Calculations on Y<sub>3</sub>MnGa<sub>3</sub> (C2/m, No. 12) with r2SCAN yield a magnetisation of 0.21 T and a spin polarisation at Fermi level of -6 %. Calculations on Cs<sub>4</sub>La<sub>3</sub>PuTe<sub>8</sub> (R-3m, No. 166) with r2SCAN+rVV10 yield a magnetisation of 0.086 T. With r2SCAN+U, we obtain for Eu<sub>2</sub>FeSbO<sub>6</sub> (C2/m, No. 12) a magnetisation of 0.83 T and a spin polarisation at Fermi level of 100 %. With r2SCAN, we obtain for Sr<sub>6</sub>RuIr<sub>2</sub>O<sub>12</sub> (C2/m, No. 12) a magnetisation of 0.16 T and a spin polarisation at Fermi level of -67 %. Calculations on MnFe3N4 (I-42m) with r2SCAN yield a magnetisation of 0.11 T and a spin polarisation at Fermi level of -63 %. With r2SCAN, we obtain for KLi<sub>4</sub>Cu<sub>3</sub>F<sub>12</sub> (Im-3, No. 204) a magnetisation of 0.11 T and a spin polarisation at Fermi level of 100 %. Calculations on CsBaCrF<sub>6</sub> (Imma, No. 74) with r2SCAN+U yield a magnetisation of 0.21 T. With r2SCAN, we obtain for V<sub>2</sub>CrAs<sub>4</sub> (C2/m, No. 12) a magnetisation of 0.39 T and a spin polarisation at Fermi level of 18 %. With r2SCAN+U, we obtain for V2OF5 (P1) a magnetisation of 0.35 T. With r2SCAN+rVV10, we obtain for Y6MnAs2 (P-62m) a magnetisation of 0.071 T and a spin polarisation at Fermi level of 32 %. Calculations on CaScP (I4/mmm, No. 139) with r2SCAN yield a magnetisation of 0.12 T and a spin polarisation at Fermi level of 45 %. With r2SCAN, we obtain for Y<sub>5</sub>Mg<sub>4</sub>Au (P4/mmm, No. 123) a magnetisation of 0.034 T and a spin polarisation at Fermi level of 2 %.